Simulation summary

alpha-Ta5Si3 [I4/mcm], (110) surface, ending in 2 Ta over Si by r2SCAN -> WF 4.16 eV
TiNbO4 [Cm], (001) surface, ending in TiO over 2 O by r2SCAN -> WF 5.36 eV
TbRh2Si2 [I4/mmm, No. 139], (0 0 1) facet, top layer Si, then 2 Rh by r2SCAN -> WF 4.68 eV
VCr2Mn [F-43m], (110) surface, 6.0 Å film by r²SCAN+rVV10 (remark: doubtful: the run may have ended in a false, metastable or unconverged electronic or spin state) -> WF 4.77 eV